Simulation summary

Hf3O5 (C2/m) was studied in DFT-r2SCAN, where its net magnetic moment per f.u. equals 0.00 μB.
Within DFT-r2SCAN, TiWMoCo (Imm2) (remark: another spin order may be lower) is found to have a magnetic moment per formula unit of 1.56 μB.
Within DFT-PBEsol, FeBi (Cmcm) (remark: not the ground state) is found to have a magnetic moment per formula unit of 0.00 μB.
Within DFT-PBEsol, Mn6ZnGe (P-6m2) (remark: another spin order may be lower) is found to have a magnetic moment of 6.07 μB/formula unit.
Within DFT-HSE06, yttrium oxytelluride (Y2O2Te) (I4/mmm) is found to have a total magnetic moment per formula unit of 0.00 μB.
Dy2ZrS5 (Pnma) was studied in DFT-r2SCAN (remark: 4f moments left out), where its total spin moment equals 0.00 μB/formula unit.
Within DFT (LDA), Co4SiGe (Pmn21) is found to have a total spin moment of 0.99 μB per formula unit.
Within LAK, Cr3B4 (Immm) (remark: in its own antiferromagnetic order) is found to have a magnetic moment of 0.00 μB per formula unit.
cuspidine-type Nd4Ga2O9 was studied in DFT-r2SCAN (remark: 4f moments left out), where its net moment equals 0.00 μB/formula unit.
Within DFT-r2SCAN, CuGaAl2O5 (Pmn21) is found to have a net magnetic moment of 0.00 μB/formula unit.
LaRuF7 (P21/c) was studied in r²SCAN+rVV10 (remark: the magnetic order is undecided), where its net magnetic moment equals 2.00 μB per formula unit.
Ti6CoZn (I4/mmm) was studied in DFT-PBEsol (remark: other calculations of this phase find no net moment), where its magnetic moment equals 0.75 μB/formula unit.
Within r²SCAN+rVV10, Bi2AlO5 (P-1) is found to have a total magnetic moment of 0.00 μB/formula unit.
YScMn2O6 (P-3m1) was studied in DFT-PBEsol (remark: not the ground state), where its total magnetization equals 8.0 μB per formula unit.
Rh3Co4Ru5 (C2) was studied in DFT-PBE (remark: another spin order may be lower), where its net moment per formula unit equals 4.62 μB.
Hf2VTiN4 (Cmmm) was studied in DFT-PBEsol (remark: another spin order may be lower), where its net magnetic moment equals 0.93 μB/formula unit.